Hg$_4$SSe$_2$Te (space group P$\bar{4}$m2) | r²SCAN+D4 | cell volume V 237.4 Å³ | number of formula units Z 1
beta-MgPd3 (space group Pm-3m) | PET-OMat-S (machine-learned potential) | cell volume V (4 atoms) 62.48 Å³
BeAlAsTe (space group Pca2$_1$) | r²SCAN+rVV10 | cell volume V 361.1 Å³ | number of formula units Z 4 | volume per atom 22.57 Å³
half-Heusler HfPdSn | RPBE | cell volume V 263.8 Å³ | number of atoms in the cell 12
CSi$_7$ (space group Pmm2) | PET-OMAD-S (machine-learned potential) | cell volume V 136.9 Å³ | number of formula units Z 1
Rb$_2$CdPb (space group Cmcm) | PET-MAD-S 1.6 (machine-learned potential) | cell volume V (Z = 4) 700.2 Å³
Rh2CuPb (space group Fm-3m) | DFT-r2SCAN | cell volume V 245.3 Å³ | number of atoms in the cell 16 | volume per atom 15.33 Å³
Ce2Zn5Sn (space group Cmcm) | DFT-r2SCAN | cell volume V 668.5 Å³ | number of atoms in the cell 32
Cd4STe3 (space group Cm) | DFT-r2SCAN | cell volume V 522.5 Å³ | number of atoms in the cell 16
Sc$_2$AlGaO$_6$ (space group R3) | SevenNet-0 (machine-learned potential) | cell volume V (hexagonal axes) 316.2 Å³ | number of atoms in the cell 30 | volume per atom 10.54 Å³
LiFeP$_2$O$_7$ (space group C2) | PBE+U | cell volume V 240.9 Å³ | number of atoms in the cell 22 | volume per atom 10.95 Å³
D88 Ti$_5$Si$_3$ | DFT-PBEsol | cell volume V (16 atoms) 240.5 Å³ | volume per atom 15.03 Å³
AlGaTeSe$_2$ (space group Cm) | rVV10 | cell volume V (Z = 2) 261.2 Å³
KBiF6 (space group P312) | PBE0 | cell volume V 169.6 Å³ | number of atoms in the cell 8
LaP2 (space group Pnma) | DFT-r2SCAN | cell volume V 272.3 Å³ | number of atoms in the cell 12 | volume per atom 22.69 Å³
SnSe2 (space group P42/mnm) | DFT (LDA) | cell volume V (6 atoms) 161.4 Å³
Nb2Pd (space group C2/m) | r²SCAN+SOC | cell volume V (Z = 2) 100.7 Å³ | volume per atom 16.78 Å³
Co$_9$Cu$_5$ (space group P3m1) | DFT-PBE | cell volume V (Z = 1) 157.8 Å³ | volume per atom 11.27 Å³
ScSI (space group Pmmn) | r²SCAN+rVV10 | cell volume V (6 atoms) 176.8 Å³ | volume per atom 29.47 Å³
CoPd$_8$ (space group I4/mmm) | EAM (force field) | cell volume V (18 atoms) 258.8 Å³
Ca$_4$PbO$_5$ (space group I4/m) | TM | cell volume V 294.0 Å³ | number of formula units Z 2
IrGa4Al (space group I4/mcm) | DFT-PBEsol | cell volume V 393.5 Å³ | number of atoms in the cell 24 | volume per atom 16.40 Å³
half-Heusler LiInSn | DFT-r2SCAN | cell volume V 303.1 Å³ | number of atoms in the cell 12
NiAs-type NbS (space group P63/mmc) | DFT-HSE06 | cell volume V (Z = 2) 60.96 Å³
CsKIn$_2$O$_2$ (space group Cm) | DFT-PBEsol | cell volume V 299.4 Å³ | number of formula units Z 2
CuFePtNi$_3$ (space group P4mm) | MACE-MPA-0 (machine-learned potential) | cell volume V (Z = 1) 73.34 Å³
ScAgZn4 (space group P63mc) | r²SCAN-L | cell volume V (12 atoms) 191.7 Å³ | volume per atom 15.97 Å³
ZrMo$_3$N$_4$ (space group Pm$\bar{3}$m) | DFT-r2SCAN | cell volume V 86.16 Å³ | number of atoms in the cell 8 | volume per atom 10.77 Å³
B1 ZnO | DFT-PBEsol | cell volume V 77.63 Å³ | number of formula units Z 4
TbNiAl (space group P$\bar{6}$2m) | DFT-r2SCAN | cell volume V (9 atoms) 161.9 Å³
KNaTlPO$_4$ (space group P2$_1$/m) | DFT-r2SCAN | cell volume V 248.6 Å³ | number of formula units Z 2 | volume per atom 15.54 Å³
GdCuO2 (space group I41/amd) | DFT-r2SCAN | cell volume V 487.7 Å³ | number of formula units Z 8